SrCaCdAsP (space group Cmc21) was studied in vdW-DF-cx, where its unit cell volume equals 500.7 Å³ and its number of formula units Z equals 4.
SnGe5 (space group P21/m) was studied in r²SCAN, where its conventional cell volume equals 297.5 Å³ and its number of atoms in the cell equals 12.
Within MACE-MPA-0 (machine-learned potential), Mg2ScNi9 (space group R-3m) is found to have a volume of the unit cell (hexagonal axes) of 467.2 Å³ and a number of atoms in the cell of 36.
UMg2Rh2 (space group I4/mmm) was studied in r²SCAN, where its volume of the unit cell (10 atoms) equals 181.9 Å³.
AgCuZnGeTe4 (space group I-4) was studied in r2SCAN+rVV10, where its unit cell volume equals 453.8 Å³ and its number of atoms in the cell equals 16.
Within PW91, KScHf2O6 (space group Pmm2) is found to have a unit cell volume (Z = 1) of 145.1 Å³.
Sr3Mg3Sb4 (space group I-43d) was studied in r²SCAN, where its conventional cell volume (40 atoms) equals 1220 Å³.
Hf4CoAg (space group P4/mmm) was studied in r²SCAN, where its unit cell volume equals 114.8 Å³, its number of atoms in the cell equals 6 and its volume per atom equals 19.13 Å³.
Within HSE06, KAg3Ta12O32 (space group P222) is found to have a volume of the unit cell of 532.3 Å³ and a number of atoms in the cell of 48.
Within PBE, MoMnP2 (space group P-3m1) is found to have a volume of the unit cell of 54.23 Å³ and a number of formula units Z of 1.
Ca2Ni2Al (space group C2/c) was studied in r²SCAN, where its volume of the conventional unit cell equals 389.4 Å³, its number of formula units Z equals 4 and its volume per atom equals 19.47 Å³.
InMoO2 (space group P21/m) was studied in r2SCAN+rVV10, where its conventional cell volume (8 atoms) equals 111.5 Å³.
TaSb2 (tantalum diantimonide) (space group I4/mcm) was studied in PBEsol, where its unit cell volume (Z = 4) equals 258.5 Å³.
Mg3CdHgSeTe4 (space group Cm) was studied in r²SCAN, where its unit-cell volume (20 atoms) equals 659.2 Å³.
SnSi4C5 (space group I-4m2) was studied in r²SCAN, where its unit cell volume (20 atoms) equals 226.8 Å³.
Ti3Co3RhAl (space group C2221) was studied in PBEsol, where its cell volume V equals 413.0 Å³, its number of atoms in the cell equals 32 and its volume per atom equals 12.91 Å³.